Simulation summary

formula	space group	method	conventional cell volume [Å³]	number of formula units Z	volume per atom [Å³]
yttrium tantalum oxide (Y₃TaO₇)	Cmcm, no. 63	MACE-MPA-0 (machine-learned potential)	596.4	4	13.55